| compound | symmetry | functional | result |
|---|---|---|---|
| Ga2AlCrO6 | R3 | r2SCAN+U | elastic constant (C11) 426 GPa; elastic constant (C12) 174 GPa; elastic constant (C13) 143 GPa; elastic constant (C33) 389 GPa; elastic constant (C44) 116 GPa; elastic constant (C14) 11.1 GPa |
| Zn3Cr4(PO4)6 | P-1 | r2SCAN+U | elastic constant (C24) 11.5 GPa; elastic constant (C25) -8.7 GPa; elastic constant (C26) -6.1 GPa; elastic constant (C34) -0.7 GPa; elastic constant (C35) -11.0 GPa; elastic constant (C36) -6.1 GPa |
| C8H10BaN2O7 | C2/c | r2SCAN+rVV10 | elastic constant (C44) 20.2 GPa; elastic constant (C55) 18.3 GPa; elastic constant (C66) 9.9 GPa; elastic constant (C15) -3.2 GPa; elastic constant (C25) -1.8 GPa; elastic constant (C35) -5.9 GPa |
| Fe6PdPt5 | Immm | r²SCAN | elastic constant (C11) 271 GPa; elastic constant (C12) 168 GPa; elastic constant (C13) 186 GPa; elastic constant (C22) 304 GPa; elastic constant (C23) 170 GPa; elastic constant (C33) 273 GPa |